Calculated properties

- orthorhombic ZrHf2C2 (space group Immm, #71): HISS unit-cell volume (Z = 2) 150.9 Å³, volume per atom 15.09 Å³
- tetragonal NaCuSe (space group P4/nmm, #129): r²SCAN unit-cell volume 112.1 Å³, number of formula units Z 2
- MgZnPb2As4 (space group I-4): r²SCAN unit-cell volume (16 atoms) 446.8 Å³
- trigonal Mg2BeAsBrCl2 (space group P-3m1, #164): r²SCAN unit-cell volume 303.2 Å³, number of atoms in the cell 14
- YScS3 (space group Cmcm): r²SCAN unit-cell volume (Z = 4) 414.5 Å³, volume per atom 20.73 Å³
- hexagonal MgCo6As3P (space group P-6m2, #187): r²SCAN unit-cell volume 135.6 Å³, number of formula units Z 1
- monoclinic ordered Ga0.5Al0.5As (space group Cm, #8): GGA-PBEsol unit-cell volume (16 atoms) 368.0 Å³, volume per atom 23.00 Å³
- tetragonal Sr2ZrPd3Sb4 (space group P-4m2, #115): GGA-PBEsol unit-cell volume 238.7 Å³, number of formula units Z 1, volume per atom 23.87 Å³
- hexagonal Sr3Nb3Mo4Se14F3 (space group P-6, #174): r²SCAN unit-cell volume (Z = 1) 622.6 Å³
- tetragonal SnSiC2 (space group P-4m2, #115): GGA-PBEsol unit-cell volume 52.38 Å³, number of formula units Z 1, volume per atom 13.09 Å³
- trigonal Ta2SbS4 (space group P-3m1, #164): r²SCAN+rVV10 unit-cell volume (7 atoms) 144.1 Å³
- rhombohedral PbBi2Po4 (space group R-3m, #166): rVV10 unit-cell volume (hexagonal axes) 803.3 Å³, number of formula units Z 3
- beta-gallium oxide (space group C2/m, #12): GGA-PBEsol unit-cell volume 211.6 Å³, number of formula units Z 4, volume per atom 10.58 Å³
- monoclinic PbSi5Ge4C2 (space group Cm, #8): PET-MAD-S 1.6 (machine-learned potential) unit-cell volume 448.1 Å³, number of atoms in the cell 24
- monoclinic Ni3Ge3V2O12 (space group C2/m, #12): r²SCAN+U unit-cell volume (80 atoms) 831.2 Å³, volume per atom 10.39 Å³
- tetragonal ordered Mg0.8Zn0.2Se (space group I-4m2, #119): r²SCAN unit-cell volume 509.2 Å³, number of atoms in the cell 20, volume per atom 25.46 Å³